rev-vdW-DF2 gives PbBr2 [P63mc] a volume of the conventional unit cell (6 atoms) of 212.4 Å³.
r²SCAN predicts that Pt2PdZnO6 [Cmmm] has a cell volume V (Z = 2) of 222.8 Å³.
r²SCAN gives Ca7SiN6 [Pbcn] a volume of the unit cell of 850.1 Å³ and a number of formula units Z of 4.
HSE gives Ni2PtCoGeSi [P4mm] a unit cell volume (Z = 1) of 73.07 Å³.
OFR2 gives TaWAu8 [Cmmm] a volume of the unit cell (Z = 2) of 338.3 Å³.
r²SCAN+rVV10 gives KInBr2 [Fm-3m] a unit-cell volume of 487.4 Å³ and a number of atoms in the cell of 16.
SevenNet-l3i5 (machine-learned potential) gives Mg6GaSn [P4/mmm] a volume of the unit cell (8 atoms) of 173.5 Å³.
r²SCAN predicts that TaReB4 [P-6m2] has a volume of the conventional unit cell of 57.96 Å³, a number of formula units Z of 1 and a volume per atom of 9.660 Å³.
PBE+D3 predicts that Li2Na2SeS3 [P3m1] has a volume of the unit cell of 159.4 Å³, a number of formula units Z of 1 and a volume per atom of 19.93 Å³.
GGA-PBEsol predicts that V3AlMg2Ag2O12 [Cc] has a cell volume (Z = 4) of 924.8 Å³.
MACE-MPA-0 (machine-learned potential) gives Co6TiZnC2 [P4/mmm] a volume of the conventional unit cell of 104.0 Å³ and a number of atoms in the cell of 10.
GGA-PBE predicts that Ru7Li4As6 [Im-3m] has a unit cell volume (34 atoms) of 514.1 Å³ and a volume per atom of 15.12 Å³.
rMS-RPBEl gives HfSn2PtS8 [C2/m] a volume of the conventional unit cell of 564.3 Å³, a number of formula units Z of 2 and a volume per atom of 23.51 Å³.
PET-OMat-S (machine-learned potential) gives Fe4Y2SiGe3 [Amm2] a cell volume (20 atoms) of 316.3 Å³ and a volume per atom of 15.81 Å³.
GGA-PBEsol gives Ba2SrIn2AsP3 [Cm] a cell volume (Z = 2) of 496.8 Å³.
r²SCAN+rVV10 predicts that C13H10ClNO2 [P1] has a unit cell volume (Z = 2) of 517.3 Å³.
WC gives La4Au3Ge [Pmm2] a unit cell volume (Z = 1) of 213.4 Å³ and a volume per atom of 26.68 Å³.
r²SCAN gives Ag3MnS4 [I-42m] a cell volume (16 atoms) of 346.2 Å³.
r²SCAN predicts that TaPdB [Cmcm] has a unit cell volume (12 atoms) of 148.3 Å³.
vdW-DF3-opt2 predicts that CaCu5-type LaNi5 [P6/mmm] has a volume of the unit cell of 84.18 Å³, a number of atoms in the cell of 6 and a volume per atom of 14.03 Å³.
PET-OMAD-S (machine-learned potential) predicts that Nb5TaP6 [Imm2] has a volume of the conventional unit cell of 373.3 Å³, a number of formula units Z of 2 and a volume per atom of 15.55 Å³.
DFT-LDA gives MnPSe [Pmn2_1] a unit cell volume of 83.21 Å³, a number of formula units Z of 2 and a volume per atom of 13.87 Å³.
r²SCAN predicts that BaAlH5 [Pna21] has a unit cell volume of 328.2 Å³ and a number of atoms in the cell of 28.
DFT-LDA predicts that ordered Sn0.5Si0.125Ge0.375 [Pmm2] has a cell volume V of 221.3 Å³ and a number of atoms in the cell of 8.
HSE gives Co2Al2Ge [P-3m1] a unit cell volume of 65.19 Å³ and a number of atoms in the cell of 5.
rMS-RPBEl gives NiAs-type NbS [P6_3/mmc] a volume of the unit cell (4 atoms) of 61.81 Å³.
rev-vdW-DF2 predicts that Ti3SSe3Te2 [P3m1] has a cell volume (9 atoms) of 209.4 Å³.
GGA-PBEsol gives SnAg2BaS2Se2 [C2] a volume of the conventional unit cell of 411.2 Å³ and a number of formula units Z of 2.
HSE gives GaN [R3m] a cell volume (hexagonal axes) of 341.2 Å³ and a number of atoms in the cell of 30.
r²SCAN predicts that AlPtP [F-43m] has a cell volume of 196.7 Å³, a number of atoms in the cell of 12 and a volume per atom of 16.39 Å³.
GGA-PBEsol gives BiCuAg [I4/mmm] a unit cell volume (Z = 4) of 233.7 Å³.
r²SCAN+rVV10 gives YPaO4 [I41/amd] a unit cell volume (24 atoms) of 306.2 Å³.